Simulation summary

Crystal & Space group & Functional & n_⊥c (λ = 589 nm) & Refractive index along the c axis at 589 nm \\
\hline
Na4Y3US8 & R-3m & r2SCAN shifted to the HSE06 gap & 1.93 & 2.12 \\